First-principles data

Task: estimate the GFN1-xTB (tight binding) result for Ti8CN3 (space group #21).
Answer: volume of the unit cell 296.6 Å³, number of atoms in the cell 24 and volume per atom 12.36 Å³

Q: What does DFT (PBEsol) give for La3AuS6 (space group #2)?
A: The conventional cell volume is 248.0 Å³ and the number of formula units Z is 1.

Q: What does PET-MAD-S 1.6 (machine-learned potential) give for MgYAu2Cd2 (space group P-3m1)?
A: The cell volume V (Z = 1) is 126.2 Å³.

Task: estimate the PET-OMat-S (machine-learned potential) result for In3GaN4 (space group #156).
Answer: unit-cell volume 120.1 Å³, number of formula units Z 1 and volume per atom 15.02 Å³